Within PBEsol+DMFT, a (11-20)-oriented Pt3Ni4 surface [R-3m, rhombohedral] (4.0 Å thick film) is found to have a largest lasting moment of a d shell in the paramagnet of 0.760 μB and a largest instantaneous moment of a d shell of 1.048 μB.
LiZrSe2 [P-3m1, trigonal] was studied in r2SCAN, where its colour CIELAB (L*) equals 62, its colour CIELAB (a*) equals -14, its colour CIELAB (b*) equals 9 and its colour CIELAB (C*) equals 17.
WGe2 [Pnma] was studied in r2SCAN, where its states at Fermi level with spin-orbit coupling equals 0.11 per eV per atom.
Within r2SCAN, a (110)-oriented Ga3As2Sb surface [Cmc2_1, orthorhombic] (12.1 Å thick film) is found to have a surface ionization energy of 5.06 eV.